DFT results

amorphous Si0.89B0.11O0.564N0.921 was studied in r²SCAN+rVV10 (remark: a learned potential made the glass), where its P-wave velocity V_P equals 8.94 km s⁻¹ and its transverse sound speed c_T equals 5.18 km s⁻¹.

Experiment gives Nd3Ni13B2 (P6/mmm) a Debye temperature of 285.9 K (from data over 0.3-300 K). Nd3Ni13B2 in P6/mmm, hexagonal was studied in BEEF-vdW, where its compressional wave velocity v_p equals 5.24 km s⁻¹, its S-wave velocity V_S equals 2.83 km s⁻¹ and its Debye temperature (Θ_D) equals 393 K.